Simulation summary

orthorhombic CdZnTe2 [Aem2, No. 39] was studied in HSE, where its cell volume equals 1024 Å³ and its number of atoms in the cell equals 32. PtCu3 [C2/m] was studied in GGA-PBEsol, where its cell volume (8 atoms) equals 99.37 Å³ and its volume per atom equals 12.42 Å³. Zn4Se3S [P-43m] was studied in GGA-PBE, where its cell volume (8 atoms) equals 181.7 Å³ and its volume per atom equals 22.71 Å³. β-USi2 was studied in HSE (remark: doubtful), where its cell volume equals 54.96 Å³, its number of atoms in the cell equals 3 and its volume per atom equals 18.32 Å³. Within HSE, Hf3ZrCN3 [Pmmm] is found to have a cell volume of 94.94 Å³, a number of formula units Z of 1 and a volume per atom of 11.87 Å³. Within GGA-PBEsol, orthorhombic Ga2AlAsN2 [C2221, No. 20] is found to have a cell volume (Z = 4) of 341.9 Å³ and a volume per atom of 14.24 Å³. cubic In6Ga2PtO8 [Fm-3m, No. 225] was studied in SevenNet-l3i5 (machine-learned potential), where its cell volume (68 atoms) equals 1050 Å³. trigonal Ga3Al2BN6 [P3m1, No. 156] was studied in LDA, where its cell volume (Z = 1) equals 122.5 Å³. cubic MgRh2Al [Fm-3m, No. 225] was studied in N12, where its cell volume equals 219.7 Å³ and its number of formula units Z equals 4. Within r²SCAN, Nb2FeCo [Cm] is found to have a cell volume (Z = 10) of 577.6 Å³. Within optB86b-vdW, trigonal SbSe [P-3m1, No. 164] is found to have a cell volume (12 atoms) of 334.0 Å³. LiSrP [P63/mmc] was studied in r²SCAN, where its cell volume (Z = 2) equals 133.4 Å³ and its volume per atom equals 22.23 Å³. monoclinic Ba3Zn2Sb4 [C2/m, No. 12] was studied in r²SCAN, where its cell volume equals 607.6 Å³, its number of atoms in the cell equals 18 and its volume per atom equals 33.76 Å³. Within rev-vdW-DF2, Sn2TeSe [Pmc21] is found to have a cell volume (8 atoms) of 239.7 Å³ and a volume per atom of 29.96 Å³. Within BEEF-vdW, tetragonal FeIr2Mg3 [P4/mmm, No. 123] (remark: not the ground state) is found to have a cell volume of 93.22 Å³, a number of formula units Z of 1 and a volume per atom of 15.54 Å³. Within r²SCAN+rVV10, rhombohedral Si(NH3)H3 [R-3m, No. 166] is found to have a cell volume (hexagonal axes, 48 atoms) of 526.1 Å³. Within CHGNet 0.3.0 (machine-learned potential), TiO2 [P6222] is found to have a cell volume (Z = 3) of 182.2 Å³. orthorhombic NbOs2Ir [Cmcm, No. 63] was studied in r²SCAN, where its cell volume (32 atoms) equals 475.2 Å³. tetragonal PdNiSn2 [P4/mmm, No. 123] was studied in PET-OMat-S (machine-learned potential), where its cell volume equals 70.89 Å³, its number of atoms in the cell equals 4 and its volume per atom equals 17.72 Å³. BaZrCu [P4/nmm] was studied in r²SCAN+SOC, where its cell volume (Z = 2) equals 165.9 Å³. Within LDA, MgGaAlSe4 [I-4] is found to have a cell volume of 339.8 Å³ and a number of atoms in the cell of 14. Li5GaS4 [P-42m] was studied in r²SCANh, where its cell volume (Z = 1) equals 171.1 Å³. Within MACE-MPA-0 (machine-learned potential), Ca3Sb2 [P-3m1] (remark: doubtful: it relaxed to a cell whose proportions differ from the given one's by over 8%) is found to have a cell volume (Z = 1) of 169.5 Å³. Within GGA-PBEsol, spinel CdCr2Se4 [Fd-3m, No. 227] is found to have a cell volume (Z = 8) of 1217 Å³. triclinic InBi2AsTa4O16 [P1, No. 1] was studied in r²SCAN, where its cell volume (Z = 1) equals 311.5 Å³ and its volume per atom equals 12.98 Å³. tetragonal Zn2SiSe4 [I-42m, No. 121] was studied in r²SCAN+rVV10, where its cell volume (Z = 2) equals 328.9 Å³. Within PET-OMAD-S (machine-learned potential), cubic Rb2TiBr6 [Fm-3m, No. 225] is found to have a cell volume (36 atoms) of 1124 Å³ and a volume per atom of 31.23 Å³. Within AM05, cubic Mn2FeAl [Fm-3m, No. 225] (remark: not the ground state) is found to have a cell volume (16 atoms) of 192.8 Å³. Within PBE+D3(BJ), tetragonal Cs6O2BrI [P4/mmm, No. 123] is found to have a cell volume (10 atoms) of 404.7 Å³ and a volume per atom of 40.47 Å³. hexagonal LuCuSi [P63mc, No. 186] was studied in WC, where its cell volume (Z = 2) equals 100.5 Å³. cubic LiIrGa2 [Fm-3m, No. 225] was studied in r²SCAN, where its cell volume equals 219.5 Å³ and its number of atoms in the cell equals 16. trigonal Cr2HfCN2 [P3m1, No. 156] was studied in GGA-PBE, where its cell volume (Z = 2) equals 119.2 Å³ and its volume per atom equals 9.935 Å³.